Computed values

GeSSe (space group #24) was studied in HSE06, where its unit cell volume (12 atoms) equals 318.9 Å³ and its volume per atom equals 26.58 Å³. Within r²SCAN+rVV10, SnRb2TeO6 (space group #163) is found to have a volume of the unit cell of 331.0 Å³ and a number of atoms in the cell of 20. GaAlP2 (space group #115) was studied in PBEsol+D3, where its cell volume equals 81.12 Å³, its number of formula units Z equals 1 and its volume per atom equals 20.28 Å³. CSi5 (space group #21) was studied in MACE-MPA-0 (machine-learned potential), where its unit cell volume (Z = 4) equals 391.5 Å³. C2Cl4N3P (space group #63) was studied in SevenNet-l3i5+D3(BJ) (machine-learned potential), where its cell volume V (40 atoms) equals 797.9 Å³ and its volume per atom equals 19.95 Å³. Within r²SCAN+D3(BJ), ScCl2Br (space group #12) is found to have a unit cell volume of 436.4 Å³, a number of formula units Z of 4 and a volume per atom of 27.27 Å³. tin(IV) selenate (space group #147) was studied in r²SCAN+rVV10, where its volume of the unit cell (Z = 1) equals 151.4 Å³. Within HSE06, BiAl2Se (space group #166) is found to have a volume of the unit cell (hexagonal axes, 12 atoms) of 272.2 Å³. Within MACE-MPA-0 (machine-learned potential), SiGe (space group #187) is found to have a unit-cell volume (4 atoms) of 87.35 Å³ and a volume per atom of 21.84 Å³. Within SOGGA, Bi2HgMgLi2 (space group #115) is found to have a conventional cell volume of 155.0 Å³ and a number of formula units Z of 1. AlGaSb2 (space group #160) was studied in MACE-MPA-0 (machine-learned potential), where its unit cell volume (hexagonal axes, 12 atoms) equals 358.4 Å³ and its volume per atom equals 29.86 Å³. TcLi2NaO4 (space group #121) was studied in r2SCAN, where its cell volume V equals 186.4 Å³ and its number of atoms in the cell equals 16. Al10MoW (space group #149) was studied in EAM (force field), where its unit cell volume equals 203.7 Å³ and its number of formula units Z equals 1. Within r²SCAN+U, Co2Ca3Te2O12 (space group #1) is found to have a conventional cell volume (19 atoms) of 224.6 Å³ and a volume per atom of 11.82 Å³. Within r2SCAN, Ti2Ge2O7 (space group C2/m) (remark: doubtful: it relaxed to a cell whose proportions differ from the given one's by over 8%) is found to have a unit cell volume (Z = 2) of 262.9 Å³. Within r2SCAN, Ho2HgPb3 (space group Cmmm) is found to have a volume of the conventional unit cell (Z = 2) of 320.3 Å³ and a volume per atom of 26.69 Å³.